First-principles data

Within DFT-r2SCAN, TmAuSn in F-43m is found to have an Au–Sn nearest-neighbor distance of 2.87 Å and a Tm–Au nearest-neighbor distance of 2.87 Å.
C₁₀H₁₂O₄N₂ in P1̄ was studied in r²SCAN+rVV10, where its H–N nearest-neighbor distance equals 1.02 Å, its C–H nearest-neighbor distance equals 1.08 Å, its C–O nearest-neighbor distance equals 1.23 Å and its C–C nearest-neighbor distance equals 1.39 Å.
AuGaSn in P-1 was studied in DFT-r2SCAN, where its Ga–Ga nearest-neighbor distance equals 2.54 Å, its Au–Ga nearest-neighbor distance equals 2.62 Å and its Au–Sn nearest-neighbor distance equals 2.81 Å.
Pt₂IrRh₂Ni₂ in C2/m was studied in DFT-r2SCAN, where its Ni–Ni nearest-neighbor distance equals 2.57 Å, its Ni–Rh nearest-neighbor distance equals 2.59 Å, its Rh–Ir nearest-neighbor distance equals 2.63 Å and its Ir–Pt nearest-neighbor distance equals 2.65 Å.
BiNa₂RbF₆ in R3 was studied in DFT-r2SCAN, where its Bi–F nearest-neighbor distance equals 2.20 Å, its Na–F nearest-neighbor distance equals 2.23 Å and its Rb–F nearest-neighbor distance equals 2.72 Å.
InHf₃ in Pm3̄m was studied in DFT-r2SCAN, where its Hf–Hf nearest-neighbor distance equals 3.12 Å and its Hf–In nearest-neighbor distance equals 3.12 Å.
Rh₂Ge in P6₃/mmc was studied in DFT-r2SCAN, where its Rh–Ge nearest-neighbor distance equals 2.44 Å and its Rh–Rh nearest-neighbor distance equals 2.71 Å.
ordered Cs₀.₂₅Rb₀.₇₅Br in Cmmm was studied in r²SCAN+rVV10, where its Rb–Br nearest-neighbor distance equals 3.40 Å and its Cs–Br nearest-neighbor distance equals 3.55 Å.
Within DFT-r2SCAN, Al₂ZnTa in I4/mmm is found to have an Al–Al nearest-neighbor distance of 2.69 Å and a Ta–Zn nearest-neighbor distance of 2.69 Å.
InPd₁₂Sc₃ in P4/mmm was studied in DFT-r2SCAN, where its Sc–Pd nearest-neighbor distance equals 2.80 Å, its Pd–In nearest-neighbor distance equals 2.81 Å and its Pd–Pd nearest-neighbor distance equals 2.81 Å.
Mg₄La₃Sr in Pmmm was studied in DFT-r2SCAN, where its La–Mg nearest-neighbor distance equals 3.42 Å and its Sr–Mg nearest-neighbor distance equals 3.49 Å.
AgCu₃ in P4/nmm was studied in DFT-r2SCAN, where its Cu–Cu nearest-neighbor distance equals 2.48 Å and its Cu–Ag nearest-neighbor distance equals 2.72 Å.
Within DFT-r2SCAN, Zn₂Pd₄Ca in Fmmm is found to have a Pd–Zn nearest-neighbor distance of 2.50 Å and a Ca–Pd nearest-neighbor distance of 2.75 Å.
Within r²SCAN+rVV10, Li₂RbAsSe₄ in I4̄2m is found to have an As–Se nearest-neighbor distance of 2.33 Å, a Li–Se nearest-neighbor distance of 2.67 Å and a Rb–Se nearest-neighbor distance of 3.32 Å.
Within r²SCAN+rVV10, Sm(IO₃)₃·2H₂O in P1̄ is found to have a H–O nearest-neighbor distance of 0.97 Å, an I–O nearest-neighbor distance of 1.80 Å and a Sm–O nearest-neighbor distance of 2.38 Å.
TaAuTe₅ in Cmcm was studied in r²SCAN+rVV10, where its Au–Te nearest-neighbor distance equals 2.76 Å and its Ta–Te nearest-neighbor distance equals 2.86 Å.
Sc₅CSe₂ in Pbam was studied in DFT-r2SCAN, where its Sc–C nearest-neighbor distance equals 2.27 Å and its Sc–Se nearest-neighbor distance equals 2.77 Å.
Within DFT-r2SCAN, CuMn₃Hf₄ in Pmmm is found to have a Hf–Mn nearest-neighbor distance of 2.76 Å and a Hf–Cu nearest-neighbor distance of 2.80 Å.
MnHgTlCl₅ in C2/c was studied in r²SCAN+U+rVV10, where its Mn–Cl nearest-neighbor distance equals 2.36 Å, its Hg–Cl nearest-neighbor distance equals 2.50 Å and its Tl–Cl nearest-neighbor distance equals 3.14 Å.
Within r²SCAN+U+rVV10, MoNa₃Br₇ in Cm is found to have a Mo–Br nearest-neighbor distance of 2.52 Å and a Na–Br nearest-neighbor distance of 2.74 Å.
GaRh₃Y₂Si₄ in P4̄m2 was studied in DFT-r2SCAN, where its Rh–Si nearest-neighbor distance equals 2.34 Å, its Ga–Si nearest-neighbor distance equals 2.50 Å and its Y–Si nearest-neighbor distance equals 3.09 Å.
Zn₆Sr₄F₁₉ in I23 was studied in DFT-r2SCAN, where its Zn–F nearest-neighbor distance equals 2.01 Å and its Sr–F nearest-neighbor distance equals 2.57 Å.
Within DFT-r2SCAN, InSc₂C in R3̄m is found to have a Sc–C nearest-neighbor distance of 2.29 Å and a Sc–In nearest-neighbor distance of 3.24 Å.
Ni₄LaB₄ in P4₂/n was studied in DFT-r2SCAN, where its B–B nearest-neighbor distance equals 1.76 Å, its Ni–B nearest-neighbor distance equals 2.01 Å and its La–B nearest-neighbor distance equals 2.88 Å.